Calculated properties

With r²SCAN, we obtain for a GeS4Si(001) slab (No. 82) (outermost layer a half layer of Ge, subsurface 2 S, from the bulk band edges) a surface electron affinity (EA) of 4.17 eV.
With HSE06, we obtain for the (100) surface of Ag3FeF8 (P1) (ending in 4 F over Ag2Fe, from the bulk band edges) a surface electron affinity (EA) of 8.16 eV.
With HSE06, we obtain for the (10-1) surface of SrNb2O6 (C2/m) (ending in O over O and Nb, from the bulk band edges) a surface electron affinity (EA) of 2.95 eV.
Calculations on a NaO4S(001) slab (No. 2) (film 5.8 angstroms in thickness) with PBEsol yield a surface electron affinity (EA) of 3.25 eV.
With r²SCAN, we obtain for a S4SeZn5(001) slab (No. 119) (outermost layer a half layer of Zn, subsurface S, Zn and Se, from the bulk band edges) a surface electron affinity (EA) of 3.31 eV.
With HSE06, we obtain for a MoO6Sc2(001) slab (No. 136) (film 13.9 angstroms in thickness) a surface electron affinity (EA) of 2.04 eV.
With PBEsol, we obtain for an AuSbSrTe3(010) slab (No. 11) (film 6.6 angstroms in thickness) a surface electron affinity (EA) of 3.79 eV.
Experiment gives CaO (Fm-3m) a surface electron affinity of 1 eV. With HSE06, we obtain for a rock-salt quicklime(110) slab (No. 225) (outermost layer CaO, subsurface CaO, from the bulk band edges) a surface electron affinity (EA) of -0.30 eV.